{"formula": "BaSc2F8", "sg": "C2", "xc": "r²SCAN", "remark": "signs depend on the cell's orientation", "ionic contribution to the Pockels coefficient r43 [pm/V]": 2.16, "ionic contribution to the Pockels coefficient r22 [pm/V]": -1.95, "ionic contribution to the Pockels coefficient r41 [pm/V]": -1.06, "ionic contribution to the Pockels coefficient r32 [pm/V]": 0.86, "ionic contribution to the Pockels coefficient r52 [pm/V]": -0.51, "ionic contribution to the Pockels coefficient r12 [pm/V]": 0.59}
{"formula": "Al2SbP", "sg": "I-42d", "xc": "r2SCAN and r2SCAN+rVV10", "remark": "signs depend on the cell's orientation", "ionic contribution to the Pockels coefficient r41 [pm/V]": -0.44, "ionic contribution to the Pockels coefficient r63 [pm/V]": -0.50}
{"formula": "InGaN2", "sg": "Pmc2_1", "xc": "r²SCAN", "remark": "signs depend on the cell's orientation", "ionic contribution to the Pockels coefficient r13 [pm/V]": 1.08, "ionic contribution to the Pockels coefficient r51 [pm/V]": 0.54, "ionic contribution to the Pockels coefficient r33 [pm/V]": -1.43, "ionic contribution to the Pockels coefficient r23 [pm/V]": 0.91, "ionic contribution to the Pockels coefficient r42 [pm/V]": 0.68}
{"formula": "BeZnSi2P4", "sg": "I-4", "xc": "r²SCAN", "remark": "signs depend on the cell's orientation", "ionic contribution to the Pockels coefficient r63 [pm/V]": -0.20, "ionic contribution to the Pockels coefficient r41 [pm/V]": -0.19, "ionic contribution to the Pockels coefficient r51 [pm/V]": -0.01, "ionic contribution to the Pockels coefficient r13 [pm/V]": -0.04}
{"formula": "half-Heusler ZrRhSb", "xc": "r²SCAN", "remark": "signs depend on the cell's orientation", "ionic contribution to the Pockels coefficient r41 [pm/V]": -1.19}
{"formula": "hexagonal BaBr2", "xc": "r2SCAN and r2SCAN+rVV10", "remark": "signs depend on the cell's orientation", "ionic contribution to the Pockels coefficient r11 [pm/V]": 0.16}
{"formula": "MgAl2Te4", "sg": "I-42m", "xc": "r2SCAN and r2SCAN+rVV10", "remark": "signs depend on the cell's orientation", "ionic contribution to the Pockels coefficient r63 [pm/V]": 0.05, "ionic contribution to the Pockels coefficient r41 [pm/V]": -0.28}
{"formula": "AlPSe2S2", "sg": "P222", "xc": "r2SCAN and r2SCAN+rVV10", "remark": "signs depend on the cell's orientation", "ionic contribution to the Pockels coefficient r52 [pm/V]": 0.17, "ionic contribution to the Pockels coefficient r41 [pm/V]": 0.01, "ionic contribution to the Pockels coefficient r63 [pm/V]": -0.11}
{"formula": "MgCd2O3", "sg": "Cmc21", "xc": "r²SCAN", "remark": "signs depend on the cell's orientation", "ionic contribution to the Pockels coefficient r33 [pm/V]": -0.77, "ionic contribution to the Pockels coefficient r13 [pm/V]": -0.66, "ionic contribution to the Pockels coefficient r51 [pm/V]": -0.17, "ionic contribution to the Pockels coefficient r23 [pm/V]": -0.41, "ionic contribution to the Pockels coefficient r42 [pm/V]": -0.10}
{"formula": "SrGaSbO", "sg": "P6_3mc", "xc": "r²SCAN", "remark": "signs depend on the cell's orientation", "ionic contribution to the Pockels coefficient r51 [pm/V]": 1.04, "ionic contribution to the Pockels coefficient r33 [pm/V]": 0.30, "ionic contribution to the Pockels coefficient r13 [pm/V]": 0.28}
{"formula": "Sm3GaO6", "sg": "Cmc2_1", "xc": "r²SCAN", "remark": "signs depend on the cell's orientation", "ionic contribution to the Pockels coefficient r33 [pm/V]": 1.44, "ionic contribution to the Pockels coefficient r23 [pm/V]": -0.92, "ionic contribution to the Pockels coefficient r51 [pm/V]": -0.84, "ionic contribution to the Pockels coefficient r13 [pm/V]": -0.69, "ionic contribution to the Pockels coefficient r42 [pm/V]": -0.54}
{"formula": "CdZnTeSe", "sg": "R3m", "xc": "r2SCAN and r2SCAN+rVV10", "remark": "signs depend on the cell's orientation", "ionic contribution to the Pockels coefficient r33 [pm/V]": 0.32, "ionic contribution to the Pockels coefficient r22 [pm/V]": -0.33, "ionic contribution to the Pockels coefficient r51 [pm/V]": -0.28, "ionic contribution to the Pockels coefficient r13 [pm/V]": -0.19}
{"formula": "Zn2GeSiN4", "sg": "I-4", "xc": "r²SCAN", "remark": "signs depend on the cell's orientation", "ionic contribution to the Pockels coefficient r41 [pm/V]": 0.24, "ionic contribution to the Pockels coefficient r63 [pm/V]": 0.25, "ionic contribution to the Pockels coefficient r51 [pm/V]": 0.01, "ionic contribution to the Pockels coefficient r13 [pm/V]": -0.04}